Calculated properties

compound  space group  theory  remark  result
tetragonal LiNiAsO<sub>4</sub>  I-4  PBE  -  volume of the conventional unit cell 184.9 Å³; number of atoms in the cell 14
HfAg3S4  P-43m  PET-OMat-S (machine-learned potential)  -  volume of the unit cell (Z = 1) 230.8 Å³
orthorhombic RbBiTi<sub>2</sub>O<sub>6</sub>  Imm2  LDA  -  volume of the conventional unit cell (20 atoms) 245.0 Å³
monoclinic Ti<sub>3</sub>PtAuC<sub>2</sub>  P2/m  revTPSS  -  volume of the conventional unit cell 179.3 Å³; number of formula units Z 2
tetragonal Sr<sub>2</sub>Ir<sub>2</sub>InSi  P4mm  PET-MAD-S 1.6 (machine-learned potential)  -  volume of the unit cell 147.7 Å³; number of formula units Z 1
hexagonal SrRu<sub>3</sub>Rh<sub>3</sub>As<sub>4</sub>  P-6m2  PBE  -  unit cell volume (11 atoms) 175.7 Å³
MoPdSi  F-43m  r²SCAN  -  volume of the unit cell (Z = 4) 205.8 Å³
orthorhombic In<sub>5</sub>P<sub>3</sub>S<sub>3</sub>  Pmm2  r2SCAN+rVV10  -  unit-cell volume 288.5 Å³; number of formula units Z 1
Sc2SnSe4  R-3m  r2SCAN+rVV10  -  conventional cell volume (hexagonal axes) 527.1 Å³; number of formula units Z 3
monoclinic GeAs<sub>5</sub>  C2/m  PET-OMat-S (machine-learned potential)  -  volume of the unit cell (12 atoms) 242.6 Å³
rhombohedral GaSCl  R3m  HSE06+D3  -  unit cell volume (hexagonal axes) 215.2 Å³; number of formula units Z 3
hexagonal Ca<sub>2</sub>Ga<sub>2</sub>I  P6<sub>3</sub>/mmc  r2SCAN+rVV10  -  unit cell volume 267.6 Å³; number of atoms in the cell 10
hexagonal K<sub>2</sub>HgAs  P6<sub>3</sub>/mmc  PET-MAD-S 1.6 (machine-learned potential)  -  cell volume 251.6 Å³; number of atoms in the cell 8
hexagonal Rb<sub>2</sub>Pt  P6<sub>3</sub>/mmc  r2SCAN+rVV10  -  cell volume V 193.5 Å³; number of formula units Z 2
rhombohedral KYSSe  R3m  PBEsol+D3(BJ)+SOC  -  cell volume V (hexagonal axes, 12 atoms) 304.3 Å³
hexagonal Sr<sub>2</sub>PdAl<sub>3</sub>  P-6m2  vdW-DF2  -  conventional cell volume (6 atoms) 168.8 Å³
monoclinic Li<sub>2</sub>CrF<sub>4</sub>  C2/m  r2SCAN+U  -  volume of the unit cell 155.3 Å³; number of formula units Z 2
BaSn5  P6/mmm  LDA  -  conventional cell volume (6 atoms) 168.4 Å³
trigonal MgAl<sub>2</sub>  P-3m1  r²SCAN  -  unit cell volume 53.74 Å³; number of atoms in the cell 3; volume per atom 17.91 Å³
Zr2CoAl8  P4/mmm  r²SCAN  -  cell volume (11 atoms) 179.9 Å³
rock-salt SrTe  Fm-3m  PET-OMat-S (machine-learned potential)  -  unit-cell volume (8 atoms) 304.3 Å³
PdNb2S6  C2/m  rVV10  -  volume of the unit cell (18 atoms) 359.3 Å³
rhombohedral Mg<sub>2</sub>SnSiO<sub>6</sub>  R3  PBE+D3(BJ)  -  unit cell volume (hexagonal axes) 301.8 Å³; number of atoms in the cell 30
CsPt5GaPb2  P4/mmm  r2SCAN+rVV10  -  unit cell volume (Z = 1) 203.5 Å³
Ba2PdHgO4  P4/mmm  LDA  -  volume of the unit cell 142.2 Å³; number of formula units Z 1
rhombohedral ScCuF<sub>6</sub>  R-3m  r²SCAN  -  cell volume V (hexagonal axes) 245.0 Å³; number of formula units Z 3
cubic Mn<sub>3</sub>Ga  Fm-3m  r2SCAN+rVV10  not the ground state  volume of the conventional unit cell 228.9 Å³; number of atoms in the cell 16
rhombohedral SrAl<sub>2</sub>SnO<sub>6</sub>  R32  SevenNet-l3i5 (machine-learned potential)  -  unit cell volume (hexagonal axes) 322.3 Å³; number of formula units Z 3
hexagonal DyAgSi  P-62m  r²SCAN  -  unit cell volume 178.4 Å³; number of atoms in the cell 9; volume per atom 19.82 Å³
TiCuAl2  P4/mmm  LDA  -  volume of the conventional unit cell 55.49 Å³; number of formula units Z 1
NbW3CrN5  P3m1  PET-OMat-S (machine-learned potential)  -  unit-cell volume (10 atoms) 102.1 Å³
SiGeO4  Cmmm  r²SCAN  -  unit cell volume (12 atoms) 103.1 Å³